DFT results

Within DFT-HSE06, Bi on the Al site in a-Al40O60 (remark: this method missed its lab check; a learned potential made the glass) is found to have a standard deviation over sites of the vertical level above valence band (charge +2 to +1) of 0.52 eV, a standard deviation over sites of the vertical level above valence band (charge +1 to 0) of 0.45 eV and a standard deviation over sites of the vertical level above valence band (charge -1 to 0) of 0.57 eV.

Within DFT-HSE06, Ag on the Hf site in a-Hf16.67O66.67Si16.67 (remark: this method missed its lab check; a learned potential made the glass) is found to have a standard deviation over sites of the vertical level above valence band (charge 0 to -1) of 0.25 eV, a standard deviation over sites of the vertical level above valence band (charge -1 to -2) of 0.47 eV, a standard deviation over sites of the vertical level above valence band (charge -2 to -1) of 0.19 eV, a standard deviation over sites of the vertical level above valence band (charge -2 to -3) of 0.31 eV and a standard deviation over sites of the vertical level above valence band (charge -3 to -2) of 0.38 eV.

Within DFT-HSE06, H on the O site in a-N18.18O45.45Si36.36 (remark: this method missed its lab check in oxides; a learned potential made the glass; HSE06 spreads holes too much in silica) is found to have a standard deviation over sites of the vertical level above valence band (charge 0 to +1) of 0.60 eV and a standard deviation over sites of the vertical level above valence band (charge 0 to -1) of 0.44 eV.

As on the Al site in a-Al50N50 was studied in DFT-HSE06 (remark: this method missed its lab check in oxides; a learned potential made the glass), where its standard deviation over sites of the vertical level above valence band (charge +1 to 0) equals 0.40 eV and its standard deviation over sites of the vertical level above valence band (charge -1 to 0) equals 0.56 eV.

Cl on the O site in a-Al20La20O60 was studied in DFT-HSE06 (remark: this method missed its lab check; a learned potential made the glass; only 3 of 6 sites gave a value), where its standard deviation over sites of the vertical level above valence band (charge -1 to 0) equals 0.62 eV.

Cu on the Mg site in a-Ca10Mg10O60Si20 was studied in DFT-HSE06 (remark: this method missed its lab check; a learned potential made the glass; HSE06 spreads holes too much in silica), where its standard deviation over sites of the vertical level above valence band (charge +1 to 0) equals 0.22 eV, its standard deviation over sites of the vertical level above valence band (charge 0 to -1) equals 0.43 eV and its standard deviation over sites of the vertical level above valence band (charge -1 to 0) equals 0.66 eV.